Task: estimate the vdW-DF-cx result for rhombohedral dibismuth tritelluride.
Answer: unit cell volume (hexagonal axes, 15 atoms) 513.6 Å³ and volume per atom 34.24 Å³